C20H14O2 [P-1, #2]; r2SCAN+rVV10; energy above hull (E_hull) 155 meV atom⁻¹; cohesive energy E_c 5.46 eV/atom; mass density 1.48 g/cm^3
Cl6 In1 Rb1 Sn2 [C2/c, #15]; r2SCAN+rVV10; energy above hull (E_hull) 71 meV atom⁻¹; cohesive energy E_c 3.20 eV/atom; mass density 3.46 g/cm^3; ΔE_f with SOC -1.365 eV/atom
Cs2 Cu1 H5 [I4mm, #107]; DFT (r2SCAN); energy above hull (E_hull) 64 meV atom⁻¹; cohesive energy E_c 2.22 eV/atom; mass density 3.19 g/cm^3
F8 Li2 Pa1 Sr1 [I-4, #82]; DFT (r2SCAN); energy above hull (E_hull) 0.0 meV atom⁻¹; cohesive energy E_c 5.39 eV/atom; mass density 5.02 g/cm^3; ΔE_f with SOC -3.859 eV/atom
KHg2O2I [P6222]; r2SCAN+rVV10; energy above hull (E_hull) 0.0 meV atom⁻¹; cohesive energy E_c 2.47 eV/atom; mass density 6.81 g/cm^3; ΔE_f with SOC -0.876 eV/atom
Co1 Se3 Tl1 U1 [Cmcm, #63]; r2SCAN+rVV10; energy above hull (E_hull) 8 meV atom⁻¹; cohesive energy E_c 4.52 eV/atom; mass density 7.91 g/cm^3; ΔE_f with SOC -0.914 eV/atom
C8H5Mn2NO8 [P-1, #2]; r2SCAN+rVV10; energy above hull (E_hull) 155 meV atom⁻¹; cohesive energy E_c 5.39 eV/atom; mass density 2.44 g/cm^3
CsZnPS4 [P21/m]; r2SCAN+rVV10; energy above hull (E_hull) 52 meV atom⁻¹; cohesive energy E_c 3.45 eV/atom; mass density 3.18 g/cm^3
Ho1 K3 Se6 Y2 [C2/m, #12]; r2SCAN+rVV10 (remark: 4f levels left out); energy above hull (E_hull) 0.0 meV atom⁻¹; mass density 4.55 g/cm^3
Na4 Np1 Sc3 Se8 [R-3m, #166]; DFT (r2SCAN); energy above hull (E_hull) 18 meV atom⁻¹; cohesive energy E_c 4.37 eV/atom; mass density 4.72 g/cm^3; ΔE_f with SOC -1.797 eV/atom
Ag1 K1 O1 Rb2 [P4/mmm, #123]; r2SCAN+rVV10; energy above hull (E_hull) 112 meV atom⁻¹; cohesive energy E_c 2.32 eV/atom; mass density 3.45 g/cm^3
Cl4 Na1 Yb1 [P2/c, #13]; r2SCAN+rVV10; energy above hull (E_hull) 0.0 meV atom⁻¹; cohesive energy E_c 3.76 eV/atom; mass density 3.59 g/cm^3; ΔE_f with SOC -2.337 eV/atom
Ba2 O22 Ti13 [P21, #4]; r2SCAN+U; energy above hull (E_hull) 0.0 meV atom⁻¹; mass density 4.85 g/cm^3
orthorhombic silicon diarsenide [Pbam, #55]; r2SCAN+rVV10; energy above hull (E_hull) 0.0 meV atom⁻¹; cohesive energy E_c 3.75 eV/atom; mass density 4.23 g/cm^3 [lab value: density 4.3 g/cm³]
Al1 Ga1 Hg1 S4 [I-4, #82]; DFT (r2SCAN); energy above hull (E_hull) 2 meV atom⁻¹; cohesive energy E_c 3.50 eV/atom; mass density 4.42 g/cm^3; ΔE_f with SOC -0.834 eV/atom
C2H18MgN2O12S2 [P-1, #2]; r2SCAN+rVV10; energy above hull (E_hull) 41 meV atom⁻¹; cohesive energy E_c 4.02 eV/atom; mass density 1.91 g/cm^3
RbLiFe2Cl6 [P1]; r2SCAN+U+rVV10; energy above hull (E_hull) 86 meV atom⁻¹; mass density 2.70 g/cm^3
Li2NpSnSe4 [P2/m]; DFT (r2SCAN); energy above hull (E_hull) 47 meV atom⁻¹; cohesive energy E_c 3.86 eV/atom; mass density 5.89 g/cm^3; ΔE_f with SOC -1.244 eV/atom
Cd1 O12 Tl4 U3 [Im-3m, #229]; DFT (r2SCAN); energy above hull (E_hull) 0.0 meV atom⁻¹; cohesive energy E_c 5.39 eV/atom; mass density 9.46 g/cm^3; ΔE_f with SOC -2.393 eV/atom
Ac1 Al1 O8 P2 [C2/m, #12]; DFT (r2SCAN); energy above hull (E_hull) 13 meV atom⁻¹; cohesive energy E_c 6.13 eV/atom; mass density 4.94 g/cm^3; ΔE_f with SOC -3.082 eV/atom
Cs2 S6 Sb2 Sn1 [P-3, #147]; r2SCAN+rVV10; energy above hull (E_hull) 0.0 meV atom⁻¹; cohesive energy E_c 3.45 eV/atom; mass density 4.12 g/cm^3; ΔE_f with SOC -0.804 eV/atom
BaCu3Ti4O12 [Im-3]; DFT (r2SCAN); energy above hull (E_hull) 87 meV atom⁻¹; cohesive energy E_c 5.84 eV/atom; mass density 5.64 g/cm^3
Ag1 Pu1 Rb1 Te3 [Cmcm, #63]; r2SCAN+rVV10; energy above hull (E_hull) 10 meV atom⁻¹; cohesive energy E_c 3.55 eV/atom; mass density 6.72 g/cm^3; ΔE_f with SOC -1.012 eV/atom
Br1 Cu1 Ga2 Se3 [Cm, #8]; r2SCAN+rVV10; energy above hull (E_hull) 25 meV atom⁻¹; cohesive energy E_c 3.48 eV/atom; mass density 5.13 g/cm^3
LaRhS3 [Pnma]; DFT (r2SCAN); energy above hull (E_hull) 8 meV atom⁻¹; cohesive energy E_c 5.21 eV/atom; mass density 5.73 g/cm^3
Mn1 O5 Zn4 [P3m1, #156]; r2SCAN+U; energy above hull (E_hull) 8 meV atom⁻¹; mass density 5.44 g/cm^3
C13H14F3NO3 [P21, #4]; r2SCAN+rVV10; energy above hull (E_hull) 222 meV atom⁻¹; cohesive energy E_c 4.84 eV/atom; mass density 1.52 g/cm^3
CsZnSbSe3 [P21/m]; r2SCAN+rVV10; energy above hull (E_hull) 29 meV atom⁻¹; cohesive energy E_c 3.04 eV/atom; mass density 4.83 g/cm^3; ΔE_f with SOC -0.807 eV/atom
FeGeOSe [Pca21]; DFT (r2SCAN); energy above hull (E_hull) 215 meV atom⁻¹; cohesive energy E_c 4.15 eV/atom; mass density 4.85 g/cm^3
RbLi2H3 [I4/mmm]; DFT (r2SCAN); energy above hull (E_hull) 29 meV atom⁻¹; cohesive energy E_c 2.19 eV/atom; mass density 2.14 g/cm^3
C14H24F4N4Ti [P-1, #2]; r2SCAN+rVV10; energy above hull (E_hull) 143 meV atom⁻¹; cohesive energy E_c 4.56 eV/atom; mass density 1.59 g/cm^3
Cs2CdBr4 [P21/c]; r2SCAN+rVV10; energy above hull (E_hull) 21 meV atom⁻¹; cohesive energy E_c 2.90 eV/atom; mass density 4.22 g/cm^3